{"formula": "monoclinic Y5Pd2(100) surface", "sg": "C2/c", "xc": "RPBE", "remark": "on (100), next to Y", "dissociative adsorption barrier of gas-phase CH4 (RPBE) [eV]": 0.808, "ETS for CH4 dissociation in RPBE [eV]": 0.81, "E_ads(dissociated CH4, adjacent fragments, RPBE) [eV]": -1.03}